DFT results

Crystal & Symmetry & Case & Theory & Remark & Formation energy with Fermi level at valence band top (charge 0) [eV] & Formation energy with Fermi level at valence band top (charge -1) [eV] & Formation energy with Fermi level at valence band top (charge -2) [eV] \\
\hline
Nb2Pd3Se8 & Pbam & interstitial Se, in the growth that favours it most & r2SCAN with HSE06 band edges & further charges may be stable & 1.07 & 2.56 & 3.71 \\